## SrAgScSe3 [C2/m]
r2SCAN results
elastic modulus c46: 0.5 GPa

## AgTe2O5 [C2/c], +1.6% biaxial strain in the (001) plane
EV93 results
N(E) within ~0.4 eV of E_F: 0.258 states/eV per atom